Calculated properties

compound  space group  functional  static ε_r
RhSbAs  P2₁/c  r²SCAN  34.8